DFT results

Task: estimate the r²SCAN+rVV10 result for orthorhombic Au2(SeO3)2(SeO4) in No. 36.
Answer: constant-volume heat capacity (Cv, 50 K) 68 J/(mol K), constant-volume heat capacity (Cv, 100 K) 135 J/(mol K), constant-volume heat capacity (Cv, 200 K) 222 J/(mol K), constant-volume heat capacity (Cv, 298 K) 276 J/(mol K), constant-volume heat capacity (Cv, 600 K) 340 J/(mol K) and constant-volume heat capacity (Cv, 1000 K) 362 J/(mol K)

Task: estimate the r²SCAN+rVV10 result for chalcopyrite InAlAs2 in I-42d.
Answer: constant-volume heat capacity (Cv, 50 K) 28.4 J/(mol K), constant-volume heat capacity (Cv, 100 K) 56.8 J/(mol K), constant-volume heat capacity (Cv, 200 K) 82.8 J/(mol K), constant-volume heat capacity (Cv, 298 K) 91.2 J/(mol K), constant-volume heat capacity (Cv, 600 K) 97.6 J/(mol K) and constant-volume heat capacity (Cv, 1000 K) 98.8 J/(mol K)